DFT results

- Pb4SeSnTe4 in R3m, no. 160, temperature: 300: Boltzmann equation in PET-MAD, on a structure that the potential relaxed and DFT didn't avg. phonon linewidth/frequency (300 K, BTE, ML potential) 34.43 %